Simulation summary

* doubly substituted Pd₅In₃ (Pd → Co at 4 of 20 Pd sites, In → Al at 6 of 12 In sites): r²SCAN (remark: it fails the test of stability) volume change on forming from the elements -9.30 %, heat of formation -0.565 eV/atom, energy above competing phases 0.082 eV/atom
* stoichiometric Pd₁₃Pb₉: r²SCAN volume change on forming from the elements -10.87 %, heat of formation -599.1 kJ/mol, energy above competing phases 20.9 kJ/mol, Young's modulus 61.100 GPa, bulk modulus 104.9 GPa, shear modulus 21.8 GPa
* stoichiometric Cu₃Sb: r²SCAN volume change on forming from the elements -11.3 %, heat of formation 38.76 kJ/mol, energy above competing phases 38.8 kJ/mol
* Cu9Ga4: r²SCAN volume change on forming from the elements -9.95 %, heat of formation -147 kJ/mol, energy above competing phases -103 kJ/mol, Young's modulus 185 GPa, bulk modulus 143 GPa, shear modulus 72 GPa